Computed values

crystal, space group, method, result
LaLu2O3N, "Pnma, no. 62", DFT-r2SCAN, volume of the unit cell (Z = 4) 382.2 Å³
ScTaGa2As2, "F222, no. 22", PET-OMAD-S (machine-learned potential), volume of the unit cell 398.3 Å³; number of formula units Z 4; volume per atom 16.60 Å³
CdMgSSe, "R3m, no. 160", MACE-MPA-0 (machine-learned potential), volume of the unit cell (hexagonal axes) 319.6 Å³; number of formula units Z 3
Na4Be4As3P, "Imm2, no. 44", PET-MAD-S 1.6+D3(BJ) (machine-learned potential), volume of the unit cell 424.4 Å³; number of formula units Z 2
CsAg3Br4, Pm-3m, DFT-PBEsol, volume of the unit cell 230.8 Å³; number of atoms in the cell 8
Nd3NS3, "Pnma, no. 62", r²SCAN+rVV10, volume of the unit cell (28 atoms) 639.8 Å³
LaPdAsO, "R-3m, no. 166", DFT-r2SCAN, "volume of the unit cell (hexagonal axes, Z = 6) 461.3 Å³; volume per atom 19.22 Å³"
Ba8Bi2AsP, "Amm2, no. 38", DFT-PBE, volume of the unit cell 1019 Å³; number of formula units Z 2
La2CuGa3, "P6/mmm, no. 191", DFT-r2SCAN, volume of the unit cell (Z = 2) 279.4 Å³
Ga7AlN2As6, "R3, no. 146", PET-OMAD-S (machine-learned potential), volume of the unit cell (hexagonal axes) 861.0 Å³; number of atoms in the cell 48
Mg2TiSnO6, R3, rigid-ion Morse (force field), volume of the unit cell (hexagonal axes) 330.0 Å³; number of formula units Z 3
Pd2Ga2Al, "P-3m1, no. 164", DFT-r2SCAN, volume of the unit cell 80.11 Å³; number of atoms in the cell 5
Ba2TbNbO6, "I4/m, no. 87", DFT-PBE, volume of the unit cell 309.4 Å³; number of formula units Z 2
Hf2NbRh6Zn3, Immm, SOGGA11, volume of the unit cell 369.8 Å³; number of atoms in the cell 24
fluorite CaF2, -, revPBE, volume of the unit cell (12 atoms) 172.7 Å³; volume per atom 14.39 Å³
LaNiPS, P4/nmm, DFT-PBEsol, volume of the unit cell (Z = 2) 144.8 Å³
Ga2GeTe, "I-42d, no. 122", DFT-r2SCAN, volume of the unit cell (16 atoms) 424.3 Å³
Ca2Pt2In, "C2/c, no. 15", DFT-HSE06, volume of the unit cell (Z = 4) 457.3 Å³; volume per atom 22.87 Å³
Ti4Si3Pd, "P4/mmm, no. 123", PET-MAD-S 1.6 (machine-learned potential), volume of the unit cell 115.9 Å³; number of atoms in the cell 8; volume per atom 14.49 Å³
GeCl2, "C2/c, no. 15", rev-vdW-DF2, volume of the unit cell 336.1 Å³; number of formula units Z 4; volume per atom 28.01 Å³
Rh2B, Pnnm, DFT-r2SCAN, volume of the unit cell (6 atoms) 71.58 Å³
SnSi3O8, P3, DFT-PBEsol, volume of the unit cell (12 atoms) 211.4 Å³
NiZrTeO6, "P-31c, no. 163", r²SCAN+U, volume of the unit cell 211.1 Å³; number of atoms in the cell 18; volume per atom 11.73 Å³
MgZn3CdO5, Cm, DFT-PBEsol, volume of the unit cell (20 atoms) 250.6 Å³
BiSbO4, "Cmmm, no. 65", MACE-MPA-0 (machine-learned potential), volume of the unit cell 176.9 Å³; number of formula units Z 2
RbTe, "P63/mmc, no. 194", r²SCAN+rVV10, volume of the unit cell 181.2 Å³; number of atoms in the cell 4
Gd2OsAg, "P4/mmm, no. 123", DFT-r2SCAN, volume of the unit cell (4 atoms) 89.40 Å³
LaYO3, "C2/m, no. 12", DFT-PBEsol, volume of the unit cell 293.7 Å³; number of formula units Z 4
Zn12GaAl3Sb8Te10, "P1, no. 1", DFT-r2SCAN, volume of the unit cell 1007 Å³; number of formula units Z 1
RuIr, "P-6m2, no. 187", DFT-PBE, volume of the unit cell 28.27 Å³; number of formula units Z 1; volume per atom 14.13 Å³
cubic TiS2, Fd-3m, DFT (LDA), volume of the unit cell 859.0 Å³; number of atoms in the cell 48
SbOF, "Pnma, no. 62", r²SCAN+rVV10, volume of the unit cell (12 atoms) 172.7 Å³; volume per atom 14.39 Å³